Computed values

compound  space group  system  functional  result
trigonal Sm2O2CN2  #164  N_O  r2SCAN with HSE06 band edges  emission linewidth at 300 K for electron capture by the 0 charge state 0.56 eV
tetragonal CdBeO2  #122  ε_[100] = +2%, uniaxial  GGA-PBEsol  volume 10 Å^3/atom